DFT results

| Compound | Symmetry | Case | Functional | Remark | Result |
|---|---|---|---|---|---|
| Hg$_{2}$ZnS$_{3}$ | No. 36 | S$_{\mathrm{Hg}}$ defect | r²SCAN with HSE06 band edges | further charges may be stable | unpaired electrons (charge +2) 0.00; unpaired electrons (charge +1) 1; unpaired electrons (charge 0) 0.00 |
| inverse spinel Mg$_{2}$SnO$_{4}$ | No. 74 | Cl$_{\mathrm{O}}$ defect, Wyckoff position 8h (0, 0.02, 0.24) | r²SCAN with HSE06 band edges | further charges may be stable | unpaired electrons (charge +1) 0.00; unpaired electrons (charge 0) 1 |
| KSc2F7 | Cmmm | Mg on Sc's site | r²SCAN with HSE06 band edges | further charges may be stable | unpaired electrons (charge 0) 1; unpaired electrons (charge -1) 0.00 |
| Sc$_{2}$Se$_{2}$S | No. 12 | Sc$_{\mathrm{i}}$ defect | r²SCAN with HSE06 band edges | further charges may be stable | unpaired electrons (charge +3) 0.00; unpaired electrons (charge +2) 1 |
| BaGa(BO3)F2 | P63/m | Si on B's site | r²SCAN with HSE06 band edges | - | unpaired electrons (charge +1) 0.00; unpaired electrons (charge 0) 1; unpaired electrons (charge -1) 0.00 |
| Cu2CdGeTeSe3 | Cm | Ge vacancy | r²SCAN+rVV10 with HSE06 band edges | - | unpaired electrons (charge -1) 1; unpaired electrons (charge -2) 2 |
| CaAl2O(BO3)2 | R-3c | Si on Al's site | r²SCAN with HSE06 band edges | - | unpaired electrons (charge +1) 0.00; unpaired electrons (charge 0) 1; unpaired electrons (charge -1) 0.00 |
| alpha-Mg$_{3}$As$_{2}$ | - | Ge$_{\mathrm{As}}$ defect, 8a position with (x, y, z) = (0, 0, 0) | r²SCAN with HSE06 band edges | - | unpaired electrons (charge +1) 2; unpaired electrons (charge 0) 1; unpaired electrons (charge -1) 0.00 |